DFT results

1. AlB2-type MgB₂: mBEEF volume of the unit cell 28.31 Å³, number of atoms in the cell 3, volume per atom 9.438 Å³
2. InGa3Al3P7 (space group R3m): PET-OMAD-S (machine-learned potential) volume of the unit cell (hexagonal axes) 881.2 Å³, number of formula units Z 3
3. TaTiZnGa (space group I4̄m2, No. 119): r2SCAN volume of the unit cell (8 atoms) 124.4 Å³, volume per atom 15.55 Å³
4. C₈H₁₂O₄ (space group P1̄, No. 2): r2SCAN+D3(BJ)-ATM volume of the unit cell 192.0 Å³, number of atoms in the cell 24
5. Ga₃B₂N₅ (space group I4̄m2, No. 119): PET-OMat-S (machine-learned potential) volume of the unit cell (20 atoms) 183.5 Å³
6. NaC₄N₃ (space group Pmmn, No. 59): r2SCAN volume of the unit cell 268.3 Å³, number of atoms in the cell 16
7. IrGeTe4 (space group P-1): r2SCAN volume of the unit cell 159.4 Å³, number of formula units Z 1
8. TaNbReB (space group Amm2, No. 38): PBE volume of the unit cell 223.2 Å³, number of formula units Z 4
9. LaCuSe2 (space group R-3m): optPBE-vdW volume of the unit cell (hexagonal axes, 12 atoms) 409.8 Å³
10. SnSiO₄ (space group Cc, No. 9): SCAN volume of the unit cell 384.2 Å³, number of formula units Z 4
11. Nb4W3Mo2 (space group P-3m1): PBEsol volume of the unit cell (9 atoms) 146.9 Å³
12. CrV₂O₆ (space group Pc, No. 7): r2SCAN+U volume of the unit cell (18 atoms) 178.9 Å³
13. CdMgAl₃GaO₈ (space group R3m, No. 160): PBEsol volume of the unit cell (hexagonal axes) 430.3 Å³, number of formula units Z 3
14. NaBiO3 (space group C2/m): r2SCAN+rVV10 volume of the unit cell 592.4 Å³, number of formula units Z 8
15. Sc₃AlCrN₅ (space group Pm, No. 6): r2SCAN volume of the unit cell 642.6 Å³, number of atoms in the cell 60, volume per atom 10.71 Å³
16. Ti₃Zn₂In (space group P4/mmm, No. 123): r2SCAN+SOC volume of the unit cell 98.65 Å³, number of formula units Z 1
17. IrAt₃ (space group C2/m, No. 12): r2SCAN+rVV10 volume of the unit cell 567.4 Å³, number of formula units Z 4, volume per atom 35.46 Å³
18. NbTi₃O₈ (space group C222, No. 21): PBEsol volume of the unit cell 281.5 Å³, number of formula units Z 2
19. Sr₈P₅F (space group I4̄, No. 82): r2SCAN+rVV10 volume of the unit cell 768.0 Å³, number of formula units Z 2, volume per atom 27.43 Å³
20. NbIr₂Co (space group P4/mmm, No. 123): r2SCAN volume of the unit cell (4 atoms) 55.75 Å³, volume per atom 13.94 Å³
21. Ti3Ir2PdAl3 (space group P-62m): BLYP volume of the unit cell 145.2 Å³, number of atoms in the cell 9, volume per atom 16.14 Å³
22. CaMnSiCO₆ (space group R3, No. 146): r2SCAN volume of the unit cell (hexagonal axes, 30 atoms) 360.4 Å³, volume per atom 12.01 Å³
23. Ag2Cu3 (space group R-3m): PBEsol volume of the unit cell (hexagonal axes) 205.1 Å³, number of atoms in the cell 15, volume per atom 13.67 Å³
24. Ga3Al2N5 (space group R3m): PET-OMat-S (machine-learned potential) volume of the unit cell (hexagonal axes) 339.1 Å³, number of atoms in the cell 30